Ba3Rh2Zn4 (space group C2/m) by DFT-r2SCAN -> ΔE_hull 77 meV atom⁻¹, crystal binding energy relative to isolated atoms 2.84 eV/atom, total DOS at the Fermi energy 0.47 per eV per atom, unenhanced Sommerfeld coefficient γ 10.08 mJ/(mol K²), density ρ 6.14 g cm⁻³
YSc2Cu4Si4 (space group Immm) by DFT-r2SCAN -> ΔE_hull 0.0 meV atom⁻¹, crystal binding energy relative to isolated atoms 4.89 eV/atom, total DOS at the Fermi energy 0.21 per eV per atom, unenhanced Sommerfeld coefficient γ 5.3 mJ/(mol K²), density ρ 5.32 g cm⁻³